Calculated properties

r2SCAN meta-GGA predicts that SrLaSe2 (space group P4/mmm) has a net magnetic moment per formula unit of 0.00 μB.

HSE06 hybrid DFT predicts that ferroelectric perovskite cadmium titanium oxide (space group Pna2_1) has a net magnetic moment per formula unit of 0.00 μB.